Compound  Space group  Method  Permittivity at 633 nm (ε1)  Permittivity at 633 nm (ε2)
RhAg4Zn5  P4/mmm  r²SCAN  -15  8.4